EAM (force field) predicts that Fe3Co3Ni in I4mm has an elastic constant C44 of 100.9 GPa, a Poisson's ratio (Hill average) of 0.353, a longitudinal speed of sound in a polycrystal of 4.979 km/s, a transverse speed of sound in a polycrystal of 2.370 km/s and an elastic Debye temperature of 353.3 K.

DFT (PBEsol) predicts that SrPt3Si2 in P6/mmm has an elastic constant C44 of 64.99 GPa, a Drude plasma energy (mean over directions) of 5.769 eV, a Drude plasma energy (in the basal plane) of 4.184 eV, a Drude plasma energy (along c) of 8.053 eV, a resistivity times mean free path, ρλ (mean over directions) of 11.11 10⁻¹⁶ Ω m² and a resistivity times mean free path, ρλ (in the basal plane) of 16.55 10⁻¹⁶ Ω m².

PET-OMAD-S (machine-learned potential) predicts that LaRu2Ga2C in P4/mmm has an elastic constant C44 of 61.96 GPa, a Poisson's ratio (Hill average) of 0.268, a longitudinal speed of sound in a polycrystal of 5.387 km/s, a transverse speed of sound in a polycrystal of 3.033 km/s and an elastic Debye temperature of 401.6 K.

MACE-MPA-0 (machine-learned potential) predicts that LaCu2Al3 in P6/mmm has an elastic constant C44 of 60.88 GPa, a Poisson's ratio (Hill average) of 0.258, a longitudinal speed of sound in a polycrystal of 5.311 km/s, a transverse speed of sound in a polycrystal of 3.031 km/s and an elastic Debye temperature of 383.5 K.

PET-OMat-S (machine-learned potential) gives BaCaCuIn in R3m an elastic constant C44 of 8.46 GPa, a Poisson's ratio (Hill average) of 0.319, a longitudinal speed of sound in a polycrystal of 2.623 km/s, a transverse speed of sound in a polycrystal of 1.353 km/s and an elastic Debye temperature of 137.4 K.

PET-MAD-S 1.6 (machine-learned potential) gives Rb2Ca2AsSb in P4mm an elastic constant C44 of 8.22 GPa, a Poisson's ratio (Hill average) of 0.258, a longitudinal speed of sound in a polycrystal of 3.348 km/s, a transverse speed of sound in a polycrystal of 1.914 km/s and an elastic Debye temperature of 188.6 K.

PET-OMat-S (machine-learned potential) predicts that NbTaCN in P31m has an elastic constant C44 of 155.9 GPa, a Poisson's ratio (Hill average) of 0.266, a longitudinal speed of sound in a polycrystal of 6.782 km/s, a transverse speed of sound in a polycrystal of 3.827 km/s and an elastic Debye temperature of 554.0 K.

MACE-MPA-0 (machine-learned potential) gives InGa3As3Bi in R3m an elastic constant C44 of 11.57 GPa, a Poisson's ratio (Hill average) of 0.351, a longitudinal speed of sound in a polycrystal of 3.241 km/s, a transverse speed of sound in a polycrystal of 1.552 km/s and an elastic Debye temperature of 172.9 K.

PET-MAD-S 1.6 (machine-learned potential) predicts that Mg2Cd3SeTe4 in R3m has an elastic constant C44 of 11.11 GPa, a Poisson's ratio (Hill average) of 0.348, a longitudinal speed of sound in a polycrystal of 3.380 km/s, a transverse speed of sound in a polycrystal of 1.630 km/s and an elastic Debye temperature of 169.7 K.

SevenNet-l3i5 (machine-learned potential) predicts that VSiP in P4/nmm (lattice fixed to that of TaSiP) has an elastic constant C44 of 50.94 GPa, a Poisson's ratio (Hill average) of 0.332, a longitudinal speed of sound in a polycrystal of 7.452 km/s, a transverse speed of sound in a polycrystal of 3.741 km/s and an elastic Debye temperature of 502.6 K.

SevenNet-l3i5 (machine-learned potential) predicts that Sr4Ga2C in I4_1/amd has an elastic constant C44 of 22.10 GPa, a Poisson's ratio (Hill average) of 0.255, a longitudinal speed of sound in a polycrystal of 3.877 km/s, a transverse speed of sound in a polycrystal of 2.223 km/s and an elastic Debye temperature of 235.1 K.

SevenNet-0 (machine-learned potential) predicts that Y5Zn in P4/mmm has an elastic constant C44 of 4.36 GPa, a Poisson's ratio (Hill average) of 0.430, a longitudinal speed of sound in a polycrystal of 3.372 km/s, a transverse speed of sound in a polycrystal of 1.182 km/s and an elastic Debye temperature of 129.5 K.

PET-OMAD-S (machine-learned potential) predicts that V2Cu3Zn in P4/mmm has an elastic constant C44 of 108.2 GPa, a Poisson's ratio (Hill average) of 0.344, a longitudinal speed of sound in a polycrystal of 5.279 km/s, a transverse speed of sound in a polycrystal of 2.572 km/s and an elastic Debye temperature of 374.6 K.

SevenNet-0+D3(BJ) (machine-learned potential) gives ZnHfO3 in R3c an elastic constant C44 of 72.69 GPa, a highest zone-centre vibration of the computed cell of 742.2 cm⁻¹, a Poisson's ratio (Hill average) of 0.329, a longitudinal speed of sound in a polycrystal of 5.825 km/s, a transverse speed of sound in a polycrystal of 2.942 km/s and an elastic Debye temperature of 433.4 K.

SevenNet-l3i5 (machine-learned potential) predicts that Mg2YBiO6 in R3 has an elastic constant C44 of 66.16 GPa, a Poisson's ratio (Hill average) of 0.279, a longitudinal speed of sound in a polycrystal of 5.958 km/s, a transverse speed of sound in a polycrystal of 3.299 km/s and an elastic Debye temperature of 468.9 K.

Stillinger-Weber (force field) predicts that Hg5SeTe4 in I-4 has an elastic constant C44 of 18.39 GPa, a highest zone-centre vibration of the computed cell of 199.6 cm⁻¹, a Poisson's ratio (Hill average) of 0.346, a longitudinal speed of sound in a polycrystal of 2.809 km/s, a transverse speed of sound in a polycrystal of 1.363 km/s and an elastic Debye temperature of 142.9 K.

PET-MAD-S 1.6 (machine-learned potential) gives Ga5AlN2As4 in P3m1 an elastic constant C44 of 43.55 GPa, a Poisson's ratio (Hill average) of 0.288, a Vickers hardness (empirical estimate) of 6.357 GPa, a longitudinal speed of sound in a polycrystal of 5.212 km/s, a transverse speed of sound in a polycrystal of 2.845 km/s and an elastic Debye temperature of 355.8 K.

PET-OMat-S (machine-learned potential) predicts that AuSiP2 in P-4m2 has an elastic constant C44 of 50.24 GPa, a Poisson's ratio (Hill average) of 0.333, a longitudinal speed of sound in a polycrystal of 4.799 km/s, a transverse speed of sound in a polycrystal of 2.403 km/s and an elastic Debye temperature of 296.1 K.

PET-OMAD-S (machine-learned potential) gives CaSc4Ga5 in P4/mmm an elastic constant C44 of 64.49 GPa and a Poisson's ratio (Hill average) of 0.301.

MACE-MPA-0 (machine-learned potential) predicts that Zr2Pt3Al in R-3m has an elastic constant C44 of 54.70 GPa, a Poisson's ratio (Hill average) of 0.307, a longitudinal speed of sound in a polycrystal of 4.715 km/s, a transverse speed of sound in a polycrystal of 2.489 km/s and an elastic Debye temperature of 321.0 K.

PET-MAD-S 1.6 (machine-learned potential) gives YAu4Zn3 in R-3m an elastic constant C44 of 20.91 GPa, a Poisson's ratio (Hill average) of 0.391, a longitudinal speed of sound in a polycrystal of 3.214 km/s, a transverse speed of sound in a polycrystal of 1.359 km/s and an elastic Debye temperature of 174.8 K.

PET-MAD-S 1.6 (machine-learned potential) predicts that RbLiZrF6 in P312 has an elastic constant C44 of 14.63 GPa, a Poisson's ratio (Hill average) of 0.300, a longitudinal speed of sound in a polycrystal of 3.771 km/s, a transverse speed of sound in a polycrystal of 2.015 km/s and an elastic Debye temperature of 260.1 K.

DFT (PBEsol) predicts that GaAlBi2 in I-42d has an elastic constant C44 of 27.23 GPa, a Poisson's ratio (Hill average) of 0.285, a longitudinal speed of sound in a polycrystal of 3.250 km/s, a transverse speed of sound in a polycrystal of 1.781 km/s and an elastic Debye temperature of 186.4 K.

hybrid DFT (HSE06) predicts that Ti3PbO in Pm-3m has an elastic constant C44 of 85.18 GPa, a largest spin moment on one atom of 1.074 μB, a Poisson's ratio (Hill average) of 0.139, a longitudinal speed of sound in a polycrystal of 5.205 km/s, a transverse speed of sound in a polycrystal of 3.369 km/s and an elastic Debye temperature of 441.3 K.